Calculated properties

r²SCAN gives Al4Fe8U in I4/mmm a principal component of the electric field gradient at the aluminum site of 1.32 ×10²¹ V/m², an EFG asymmetry parameter η at the Al site of 0.63, an Al quadrupolar coupling constant C$_{Q}$ (absolute value) of 4.68 MHz and a max. NQR freq. (Al) of 1.32 MHz.
r2SCAN+rVV10 predicts that C$_{10}$H$_{7}$F$_{3}$N$_{2}$O$_{2}$S in P$\bar{1}$ has an electron effective mass m$_{e}$* at 2° from a of 6.9 mₑ and an effective mass of electrons at an angle of 12° to the crystallographic c axis of 40 mₑ.
r2SCAN+rVV10 predicts that La8P3Se5 in R-3m has a width of the energy range where the principal components of Re ε differ in sign of 0.00 eV and an average imaginary part of the interband relative permittivity (800–2500 nm) of 6.8.
r2SCAN+rVV10 predicts that KAu$_{11}$Ga$_{20}$ in P4/mmm has a density of 9.76 g/cm3, an energy relative to competing phases of 13 meV atom⁻¹, an atomisation energy per atom of 3.45 eV atom⁻¹ and a DOS at the Fermi level of 0.28 per eV per atom.